Computed values

## Y2Ni2Rh5Zn (P4/mbm)
DFT (r2SCAN) results
ΔE_hull: 84 meV/atom
crystal binding energy relative to isolated atoms: 5.09 eV atom⁻¹
N(E_F): 0.76 per eV per atom
Sommerfeld parameter γ from the bare DOS at E_F: 17.9 mJ/(mol K²)
theoretical density: 9.33 g/cc

## RhIr2Pt6 (Fmmm)
DFT (r2SCAN) results
ΔE_hull: 54 meV/atom
crystal binding energy relative to isolated atoms: 5.93 eV atom⁻¹
N(E_F): 1.42 per eV per atom
Sommerfeld parameter γ from the bare DOS at E_F: 30.24 mJ/(mol K²)
theoretical density: 20.48 g/cc
heat of formation with spin-orbit effects included: 0.043 eV atom⁻¹

## La3Zn3Al2 (Cmcm)
DFT (r2SCAN) results
ΔE_hull: 19 meV/atom
crystal binding energy relative to isolated atoms: 3.35 eV atom⁻¹
N(E_F): 0.61 per eV per atom
Sommerfeld parameter γ from the bare DOS at E_F: 11.52 mJ/(mol K²)
theoretical density: 5.74 g/cc

## monoclinic Mn2P3 (C2/m, #12)
DFT (r2SCAN) results
ΔE_hull: 66 meV/atom
crystal binding energy relative to isolated atoms: 3.74 eV atom⁻¹
N(E_F): 0.24 per eV per atom
Sommerfeld parameter γ from the bare DOS at E_F: 2.80 mJ/(mol K²)
theoretical density: 4.97 g/cc

## Sr2SnGe (Amm2)
DFT (r2SCAN) results
ΔE_hull: 17 meV/atom
crystal binding energy relative to isolated atoms: 3.42 eV atom⁻¹
N(E_F): 0.32 per eV per atom
Sommerfeld parameter γ from the bare DOS at E_F: 2.96 mJ/(mol K²)
theoretical density: 4.77 g/cc
heat of formation with spin-orbit effects included: -0.742 eV atom⁻¹

## trigonal Rb2IrN2 (P-3m1, #164)
r2SCAN+rVV10 results
ΔE_hull: 95 meV/atom
crystal binding energy relative to isolated atoms: 3.87 eV atom⁻¹
N(E_F): 0.18 per eV per atom
Sommerfeld parameter γ from the bare DOS at E_F: 2.15 mJ/(mol K²)
theoretical density: 5.36 g/cc
heat of formation with spin-orbit effects included: -0.081 eV atom⁻¹

## tetragonal Ca2MgBiN (P4/mmm, #123)
DFT (r2SCAN) results
ΔE_hull: 43 meV/atom
crystal binding energy relative to isolated atoms: 3.61 eV atom⁻¹
N(E_F): 0.013 per eV per atom
Sommerfeld parameter γ from the bare DOS at E_F: 0.15 mJ/(mol K²)
theoretical density: 5.12 g/cc
heat of formation with spin-orbit effects included: -1.008 eV atom⁻¹

## CrPd14As (Amm2)
DFT (r2SCAN) results
ΔE_hull: 63 meV/atom
crystal binding energy relative to isolated atoms: 4.07 eV atom⁻¹
N(E_F): 1.14 per eV per atom
Sommerfeld parameter γ from the bare DOS at E_F: 43.2 mJ/(mol K²)
theoretical density: 11.23 g/cc

## rhombohedral Li3Np3RuS8 (R-3m, #166)
DFT (r2SCAN) results
ΔE_hull: 102 meV/atom
crystal binding energy relative to isolated atoms: 4.77 eV atom⁻¹
N(E_F): 0.29 per eV per atom
Sommerfeld parameter γ from the bare DOS at E_F: 10.2 mJ/(mol K²)
theoretical density: 5.72 g/cc
heat of formation with spin-orbit effects included: -1.561 eV atom⁻¹

## orthorhombic MnIrSi (Pnma, #62)
DFT (r2SCAN) results
ΔE_hull: 0.0 meV/atom
crystal binding energy relative to isolated atoms: 5.72 eV atom⁻¹
N(E_F): 0.05 per eV per atom
Sommerfeld parameter γ from the bare DOS at E_F: 0.36 mJ/(mol K²)
theoretical density: 10.72 g/cc
heat of formation with spin-orbit effects included: -0.702 eV atom⁻¹

## orthorhombic LaCo4Al (Cmmm, #65)
DFT (r2SCAN) results
ΔE_hull: 71 meV/atom
crystal binding energy relative to isolated atoms: 4.54 eV atom⁻¹
N(E_F): 0.53 per eV per atom
Sommerfeld parameter γ from the bare DOS at E_F: 7.44 mJ/(mol K²)
theoretical density: 7.17 g/cc

## tetragonal CrCo2GaC (P4/mmm, #123)
DFT (r2SCAN) results
ΔE_hull: 90 meV/atom
crystal binding energy relative to isolated atoms: 4.67 eV atom⁻¹
N(E_F): 0.59 per eV per atom
Sommerfeld parameter γ from the bare DOS at E_F: 7.00 mJ/(mol K²)
theoretical density: 7.71 g/cc

## monoclinic Ce5AcN6 (C2/m, #12)
DFT (r2SCAN) results
ΔE_hull: 23 meV/atom
crystal binding energy relative to isolated atoms: 5.95 eV atom⁻¹
N(E_F): 0.90 per eV per atom
Sommerfeld parameter γ from the bare DOS at E_F: 25.4 mJ/(mol K²)
theoretical density: 8.18 g/cc
heat of formation with spin-orbit effects included: -1.612 eV atom⁻¹

## PtRhSe4 (C2/m)
r2SCAN+rVV10 results
ΔE_hull: 19 meV/atom
crystal binding energy relative to isolated atoms: 4.26 eV atom⁻¹
N(E_F): 0.24 per eV per atom
Sommerfeld parameter γ from the bare DOS at E_F: 3.42 mJ/(mol K²)
theoretical density: 8.53 g/cc
heat of formation with spin-orbit effects included: -0.462 eV atom⁻¹

## hexagonal Zr9Zn4O3 (P63/mmc, #194)
DFT (r2SCAN) results
ΔE_hull: 11 meV/atom
crystal binding energy relative to isolated atoms: 5.37 eV atom⁻¹
N(E_F): 0.53 per eV per atom
Sommerfeld parameter γ from the bare DOS at E_F: 19.8 mJ/(mol K²)
theoretical density: 7.09 g/cc

## monoclinic La2Sc3Si4 (P21/c, #14)
DFT (r2SCAN) results
ΔE_hull: 0.0 meV/atom
crystal binding energy relative to isolated atoms: 5.13 eV atom⁻¹
N(E_F): 0.82 per eV per atom
Sommerfeld parameter γ from the bare DOS at E_F: 17.28 mJ/(mol K²)
theoretical density: 4.36 g/cc

## tetragonal praseodymium bismuthide (PrBi) (P4/mmm, #123)
r2SCAN+rVV10 results
remark: 4f levels left out
ΔE_hull: 258 meV/atom
N(E_F): 0.28 per eV per atom
Sommerfeld parameter γ from the bare DOS at E_F: 1.32 mJ/(mol K²)
theoretical density: 9.39 g/cc
heat of formation with spin-orbit effects included: -0.936 eV atom⁻¹
experiment: PrBi (NaCl type, Fm-3m): formation enthalpy -47.8 kcal/mol

## tetragonal Sc6RuAl (I4/mmm, #139)
DFT (r2SCAN) results
ΔE_hull: 89 meV/atom
crystal binding energy relative to isolated atoms: 4.51 eV atom⁻¹
N(E_F): 0.50 per eV per atom
Sommerfeld parameter γ from the bare DOS at E_F: 9.36 mJ/(mol K²)
theoretical density: 3.83 g/cc

## rhombohedral AgGa3(BO3)4 (R32, #155)
DFT (r2SCAN) results
ΔE_hull: 86 meV/atom
crystal binding energy relative to isolated atoms: 5.53 eV atom⁻¹
N(E_F): 0.11 per eV per atom
Sommerfeld parameter γ from the bare DOS at E_F: 5.4 mJ/(mol K²)
theoretical density: 4.80 g/cc

## tetragonal La2Ag3ZnAl4 (P-4m2, #115)
DFT (r2SCAN) results
ΔE_hull: 26 meV/atom
crystal binding energy relative to isolated atoms: 3.63 eV atom⁻¹
N(E_F): 0.50 per eV per atom
Sommerfeld parameter γ from the bare DOS at E_F: 11.8 mJ/(mol K²)
theoretical density: 6.11 g/cc

## trigonal Sc2Au3In (P-3m1, #164)
DFT (r2SCAN) results
ΔE_hull: 53 meV/atom
crystal binding energy relative to isolated atoms: 4.21 eV atom⁻¹
N(E_F): 0.53 per eV per atom
Sommerfeld parameter γ from the bare DOS at E_F: 7.50 mJ/(mol K²)
theoretical density: 11.39 g/cc
heat of formation with spin-orbit effects included: -0.777 eV atom⁻¹

## SrCuGe2 (Cmcm)
DFT (r2SCAN) results
ΔE_hull: 17 meV/atom
crystal binding energy relative to isolated atoms: 3.82 eV atom⁻¹
N(E_F): 0.32 per eV per atom
Sommerfeld parameter γ from the bare DOS at E_F: 3.04 mJ/(mol K²)
theoretical density: 5.96 g/cc

## orthorhombic BaMg4Ag (Pmma, #51)
DFT (r2SCAN) results
ΔE_hull: 26 meV/atom
crystal binding energy relative to isolated atoms: 2.08 eV atom⁻¹
N(E_F): 0.66 per eV per atom
Sommerfeld parameter γ from the bare DOS at E_F: 9.30 mJ/(mol K²)
theoretical density: 3.41 g/cc

## orthorhombic La5RhSn2 (Pbam, #55)
DFT (r2SCAN) results
ΔE_hull: 0.0 meV/atom
crystal binding energy relative to isolated atoms: 4.76 eV atom⁻¹
N(E_F): 0.87 per eV per atom
Sommerfeld parameter γ from the bare DOS at E_F: 16.40 mJ/(mol K²)
theoretical density: 6.68 g/cc
heat of formation with spin-orbit effects included: -0.814 eV atom⁻¹